Q: What does DFT (r2SCAN) give for Mg8Mn (I4/mmm)?
A: The 3d-projected local density of states at the Fermi level per eV per manganese atom is 0.65.

Task: estimate the DFT (r2SCAN) result for the Mössbauer hyperfine parameters of 119Sn in monoclinic Ca2 O8 Sn3 (C2/m).
Answer: mean IS (vs. CaSnO₃ or SnO₂) 0.22 mm/s

Task: estimate the DFT (PBEsol) result for Co2Pt3 (I4/mmm).
Answer: electron-phonon mass enhancement parameter λ of minority-spin carriers 0.47 and electron–phonon transport coupling constant λtr for minority-spin carriers 0.55

Q: What does r2SCAN+rVV10 give for monoclinic C₁₀H₉N (P2₁/c)?
A: The cell volume per atom is 9 Å^3/atom.

Q: What does r2SCAN+rVV10 give for monoclinic Bi1 Np1 Rb2 Se4 (P2/m)?
A: The absolute local spin moment on Np including SOC is 3.59 μB.

Q: What does RPA+ on HSE06's orbitals give for migration of the B_Si–V_Si pair in diamond-cubic Si (q = -1, unpaired electrons: 2) (remark: The program warned of lost_moment; this method missed its lab check)?
A: The migration energy Em for 3D transport is 2.11 eV.

Task: estimate the DFT (r2SCAN) result for NaNbO3 (R3c).
Answer: refractive index for light polarized perpendicular to the c axis 2.211 and index of refraction for c-polarized light 2.131

Q: What does HSE06+D3 give for tetragonal O4 Se1 Te1 (P4₂/m)?
A: The formation energy from the elements is -0.8 eV atom⁻¹.

Q: What does r2SCAN+rVV10 with HSE06 band edges give for MoSTe on Mo0.75W0.25Se2?
A: The CBM of MoSTe relative to Mo₀.₇₅W₀.₂₅Se₂ is 0.402 eV.

Task: estimate the hybrid DFT (HSE06) result for monoclinic Ag4 Al1 In3 Mg2 Sr2 (Cm).
Answer: formation energy from the elements -0.3 eV atom⁻¹

Q: What does r2SCAN shifted to the HSE06 gap give for Ba2AgCuTe2F2 (P-4m2)?
A: The no(589 nm) is 2.69 and the refractive index nc at 589 nm is 2.50.

Q: What does DFT (r2SCAN) give for orthorhombic Ga1 O1 (Imm2) (temperature: 300)?
A: The LTC in the direction of easiest heat flow at 300 K from the phonon Boltzmann equation at the r2SCAN level is 42.65 W/(m K), the average lattice thermal conductivity κL at 300 K without isotope scattering (Boltzmann transport equation, r2SCAN) is 32.83 W/(m K), the proportion of heat-carrying phonon scattering due to four-phonon interactions in an r2SCAN BTE calculation at 300 K is 11.0 %, the phonon mean free path at 50% cumulative lattice thermal conductivity at 300 K (BTE, r2SCAN) is 75.0 nm, the r2SCAN phonon thermal conductivity in the a direction at 300 K from Boltzmann transport theory is 42.65 W/(m K) and the component of the lattice thermal conductivity tensor along b at 300 K (DFT-r2SCAN, BTE) is 22.35 W/(m K).